Simulation summary

| formula | symmetry | system | theory | remark | result | experiment |
|---|---|---|---|---|---|---|
| Mn$_{3}$GeCl$_{8}$ | R$\bar{3}$m | - | r2SCAN+U+rVV10 | - | energy cost of exfoliation per unit area (ΔE$_{exf}$) 12.1 meV Å⁻²; per-atom exfoliation energy 49 meV atom⁻¹; depth of the monolayer valence band maximum below the vacuum level 6.92 eV; monolayer electron affinity 3.23 eV | - |
| CdS | Pmmn | - | r2SCAN+rVV10 shifted to the HSE06 gap | - | n$_{a}$(589 nm) 2.44; refractive index along the b axis at 589 nm 2.46; refractive index along the c axis at 589 nm 2.37 | CdS (hexagonal, P63mc): refractive index 2.32 (single crystal, at 1150 nm, in the basal plane); CdS (wurtzite, P63mc): refractive index 2.511 (single crystal, at 600 nm, along c, 298 K) |
| RbNaO6 | C2/m | - | DFT-PBEsol | - | average volume per atom 15.1 Å3/atom | - |
| Rb$_{2}$PdPu$_{3}$O$_{12}$ | C2/m | - | DFT (r2SCAN) | - | magnetic moment 0.22 μB/atom | - |
| ilmenite-type ZnTiO3 | R-3 | interstitial Zn, in the growth that favours it most | r2SCAN with HSE06 band edges | further charges may be stable | formation energy E$_{f}$ of the defect with charge +2 for a Fermi level at the top of the valence band -4.61 eV; formation energy E$_{f}$ of the defect with charge 0 for a Fermi level at the top of the valence band 3.17 eV | - |
| Ca$_{2}$Mn$_{2}$Si$_{2}$C | I4/mmm | - | r2SCAN+SOC | - | orbital moment of C for a-axis magnetisation 0.001 μ_B | - |
| 1L-PbI$_{2}$ supported on Pd(110) | - | - | r2SCAN+rVV10 | the sheet didn't stay whole | work of adhesion W$_{adh}$ for rigid separation 1.375 J m⁻²; height of the monolayer above the substrate surface 2.105 Å; work function Φ of the contact 4.830 eV; vacuum level shift on adding the 2D layer -0.122 eV | - |
| SrAgP$_{2}$O$_{7}$ | P2$_{1}$/c | - | r2SCAN shifted to the HSE06 gap | - | calculated blueshift of the absorption onset from the bandgap 0.04 eV; direct absorption onset at α = 10 μm⁻¹ 2.43 eV; α$_{dir}$(589 nm) 0.00 per μm; theoretical maximum power conversion efficiency of a 0.5 μm thick solar cell from direct absorption 12.4 % | - |
| C$_{18}$H$_{34}$MnN$_{4}$O$_{14}$ | P$\bar{1}$ | - | r2SCAN+rVV10 | - | V$_{zz}$(Mn) -3.00 ×10²¹ V/m²; quadrupole asymmetry parameter for manganese 0.61; Mn quadrupolar coupling magnitude 23.9 MHz; position of the highest-frequency peak in the manganese NQR spectrum 6.74 MHz | - |
| HfZrP | Pnma | - | DFT (r2SCAN) | - | bare Drude plasma energy 3.02 eV; minimum Drude plasma frequency over polarization directions 2.26 eV; lowest plasmon frequency 18.88 eV; solar absorptance of an opaque sample 47 %; daylight transmittance of a 10 nm film 25 %; width of the hyperbolic region 0.00 eV | - |
| MgAg2SnSe4 | I-4 | - | hybrid DFT (HSE06) | - | calculated E$_{gap}$ 1.32 eV | - |
| TlGaGeSiO$_{6}$ | I4$_{1}$/a | temperature: 300 | DFT (r2SCAN) | - | lattice contribution to the c-axis thermal conductivity at 300 K from Boltzmann transport theory at the r2SCAN level 0.79 W/mK | - |
| Mg$_{6}$RhSn$_{10}$SbO$_{30}$ | Cm | - | hybrid DFT (HSE06) | - | magnetic moment 0.00 μB/atom | - |
| Tl$_{3}$ErBi$_{2}$Se$_{6}$ | C2/m | - | r2SCAN+rVV10 | - | energy spacing of the two uppermost valence bands 0.77 eV | - |
| Mg$_{6}$Bi$_{2}$N | Fm$\bar{3}$m | - | DFT (r2SCAN) | - | formation energy per atom -0.36 eV/atom | - |
| Ti$_{2}$Fe$_{2}$Ru$_{2}$GaAl | P$\bar{4}$m2 | - | DFT (r2SCAN) | - | slope of ln(magnetic moment) vs. ln(volume) 2.19; bulk modulus under hydrostatic loading 183 GPa | - |